Simulation summary

| compound | symmetry | theory | real relative permittivity (n² − k²) at 633 nm | absorptive part ε2 of the complex permittivity for 633 nm light |
|---|---|---|---|---|
| Ca₂TaPt₃Si₄ | P4̄m2, tetragonal | r2SCAN | -0.80 | 19 |
| CaCu₃In₂ | Cmcm, orthorhombic | r2SCAN | -9.6 | 20 |